## Sr2Ga2Si [C2/m]
r2SCAN meta-GGA results
states at the Fermi level: 0.30 per eV per atom